First-principles data

When YMg3Pt2 in Pmc21 is calculated with DFT-r2SCAN, the Vzz at the Y nucleus is 2.91 ×10²¹ V/m² and the asymmetry parameter of the electric field gradient at Y is 0.45.
When Ca4GeP in P4/mmm is calculated with DFT-r2SCAN, the elastic constant C11 is 78.4 GPa, the elastic constant C12 is 36.7 GPa, the elastic constant C13 is 14.8 GPa, the elastic constant C33 is 99.2 GPa, the elastic constant C44 is 20.1 GPa and the elastic constant C66 is 43.5 GPa.
When Be2Nb2O7 in C2 is calculated with DFT-HSE06, the calculated min. direct gap is 4.45 eV, the calculated Eg (with SOC) is 4.32 eV, the density ρ is 4.44 g/cm^3 and the energy relative to competing phases is 166 meV per atom.
When interstitial Ba in Ba2TiO4 in P21/c is calculated with DFT-HSE06 (remark: further charges may be stable), the no-phonon line energy for hole trapping by the defect in charge state +1 is 4.69 eV, the relaxation energy for hole capture in charge state +1 is 1.10 eV, the mean phonon energy Eph for capture of a hole by the +1 charge state is 65 meV, the lower bound on the Huang–Rhys factor S for hole capture in charge state +1 is 16.8, the classical activation barrier to radiationless hole capture at a centre of charge +1 is 2.92 eV and the emission peak energy for radiative hole capture in charge state +1 is 3.59 eV.